First-principles data

Task: estimate the PET-OMat-S (machine-learned potential) result for Si4Ti2VZr (Pmmm).
Answer: volume of the conventional unit cell (8 atoms) 121.5 Å³

Task: estimate the PBEsol result for HfTi2NbSi8 (Pm).
Answer: volume of the conventional unit cell 175.8 Å³ and number of formula units Z 1

Q: What does r²SCAN give for Bi2S3SbSc6 (C2/m)?
A: The volume of the conventional unit cell (Z = 2) is 521.3 Å³.

Q: What does PBE give for Au2Zr (I4/mmm)?
A: The volume of the conventional unit cell is 114.7 Å³ and the number of atoms in the cell is 6.